Computed values

At the MACE-MPA-0 (machine-learned potential) level, Ge8Bi2AsP3 (Pm) shows a unit cell volume of 298.0 Å³ and a number of atoms in the cell of 14. At the PBE+D3(BJ) level, AlBN2 (P3m1, no. 156) shows a unit cell volume of 145.4 Å³ and a number of atoms in the cell of 12. According to DFT (LDA), TaRu (P4/nmm) has a unit cell volume (4 atoms) of 61.50 Å³. At the DFT-PBEsol level, IrCo2Al4 (Cmmm, no. 65) shows a unit cell volume of 188.1 Å³ and a number of atoms in the cell of 14. According to DFT-r2SCAN, WZnAl2 (Pmm2, no. 25) has a unit cell volume of 60.13 Å³, a number of formula units Z of 1 and a volume per atom of 15.03 Å³. At the DFT-r2SCAN level, Ba2RuP (P4/nmm, no. 129) shows a unit cell volume (Z = 2) of 286.8 Å³. According to DFT-r2SCAN, Sb4B3N3 (P321, no. 150) has a unit cell volume (10 atoms) of 211.6 Å³. According to DFT-PBEsol, zinc metasilicate (ZnSiO3) (Cm, no. 8) has a unit cell volume (20 atoms) of 199.5 Å³. According to r²SCANh, PdZn15Sn16As8P24 (P1, no. 1) has a unit cell volume of 1489 Å³ and a number of atoms in the cell of 64. According to r²SCAN+rVV10, GaHfSe3 (R3m, no. 160) has a unit cell volume (hexagonal axes) of 359.1 Å³, a number of atoms in the cell of 15 and a volume per atom of 23.94 Å³. According to r²SCAN+rVV10, BaSc6In7Te14 (R-3) has a unit cell volume (hexagonal axes, Z = 3) of 2610 Å³ and a volume per atom of 31.07 Å³. According to DFT-PBE, PtCuBe2 (Fm-3m, no. 225) has a unit cell volume of 172.5 Å³, a number of formula units Z of 4 and a volume per atom of 10.78 Å³. At the r²SCAN+rVV10 level, YCo2B2 (I4/mmm, no. 139) shows a unit cell volume (10 atoms) of 116.4 Å³ and a volume per atom of 11.64 Å³. According to DFT-r2SCAN, Ta6NbBi (Pmm2) has a unit cell volume (8 atoms) of 150.6 Å³. According to DFT-PBEsol, antifluorite Na2Se (Fm-3m) has a unit cell volume (12 atoms) of 308.9 Å³. At the r²SCAN+rVV10 level, NiTeSe5 (P1, no. 1) shows a unit cell volume of 1527 Å³ and a number of atoms in the cell of 63.